Compound  Symmetry  Theory  Result
hexagonal MnSn  P6/mmm  PBEsol  plasma frequency per spin channel 1.7 eV; DOS at EF per spin channel 0.47 per eV per atom; electron-phonon coupling strength for carriers of either spin 0.50; transport EPC parameter in each spin channel 0.45
tetragonal Ir4Nb3Ti  P4/mmm  PBEsol + SOC  plasma frequency 5.7 eV; ⟨v_F²⟩^(1/2) 0.50 ×10⁶ m/s; N_↑(EF) + N_↓(EF) 0.78 per eV per atom; electron–phonon coupling constant λ 0.97; electron–phonon transport coupling constant λtr 1.04; phonon energy ħω where cumulative λtr(ω) reaches λtr/2 12 meV
monoclinic ordered NiGe0.5Si0.5  P2_1/m  r2SCAN  plasma frequency 5.3 eV; ⟨v_F²⟩^(1/2) 0.71 ×10⁶ m/s; logarithmic moment ωln of the Eliashberg function 20 meV; α²F(ω)/ω-weighted RMS phonon energy 25 meV; λ⟨(ħω)²⟩ 140 meV²; phonon energy at which the cumulative electron-phonon coupling λ(ω) reaches half its total 20 meV
tetragonal Ir2MgSiSr  P4/nmm  r2SCAN  a-axis plasma energy 2.6 eV; ωp (E ∥ c) 4.8 eV
hexagonal Ir2Mg  P6_3/mmc  PBEsol + SOC  a-axis plasma energy 3.5 eV; ωp (E ∥ c) 3.8 eV
hexagonal BSi2Ti6  P-62m  r2SCAN  plasma frequency 3.0 eV; ⟨v_F²⟩^(1/2) 0.32 ×10⁶ m/s; logarithmic moment ωln of the Eliashberg function 29 meV; α²F(ω)/ω-weighted RMS phonon energy 33 meV; λ⟨(ħω)²⟩ 220 meV²; phonon energy at which the cumulative electron-phonon coupling λ(ω) reaches half its total 29 meV
BaSi  Cmcm  r2SCAN  plasma frequency 1.7 eV; ⟨v_F²⟩^(1/2) 0.36 ×10⁶ m/s; logarithmic moment ωln of the Eliashberg function 12 meV; α²F(ω)/ω-weighted RMS phonon energy 19 meV; λ⟨(ħω)²⟩ 58 meV²; phonon energy at which the cumulative electron-phonon coupling λ(ω) reaches half its total 11 meV
LaPt4Ge12  Im-3  r2SCAN  plasma frequency 3.6 eV; ⟨v_F²⟩^(1/2) 0.37 ×10⁶ m/s; logarithmic moment ωln of the Eliashberg function 12 meV; α²F(ω)/ω-weighted RMS phonon energy 16 meV; λ⟨(ħω)²⟩ 330 meV²; phonon energy at which the cumulative electron-phonon coupling λ(ω) reaches half its total 13 meV
trigonal BPt  P-3m1  r2SCAN  plasma frequency 3.3 eV; ⟨v_F²⟩^(1/2) 0.74 ×10⁶ m/s; logarithmic moment ωln of the Eliashberg function 12 meV; α²F(ω)/ω-weighted RMS phonon energy 35 meV; λ⟨(ħω)²⟩ 140 meV²; phonon energy at which the cumulative electron-phonon coupling λ(ω) reaches half its total 9.8 meV
PuBi  Fm-3m  PBEsol  plasma frequency per spin channel 1.1 eV; DOS at EF per spin channel 2.83 per eV per atom; electron-phonon coupling strength for carriers of either spin 0.12; transport EPC parameter in each spin channel 0.12
NbP  P-6m2  r2SCAN  plasma frequency 2.2 eV; ⟨v_F²⟩^(1/2) 0.40 ×10⁶ m/s; logarithmic moment ωln of the Eliashberg function 24 meV; α²F(ω)/ω-weighted RMS phonon energy 32 meV; λ⟨(ħω)²⟩ 95 meV²; phonon energy at which the cumulative electron-phonon coupling λ(ω) reaches half its total 27 meV
tetragonal La3N6Ta2  I4/mmm  r2SCAN  plasma frequency 2.8 eV; ⟨v_F²⟩^(1/2) 0.64 ×10⁶ m/s; N_↑(EF) + N_↓(EF) 0.11 per eV per atom; electron–phonon coupling constant λ 0.38; electron–phonon transport coupling constant λtr 0.37; phonon energy ħω where cumulative λtr(ω) reaches λtr/2 29 meV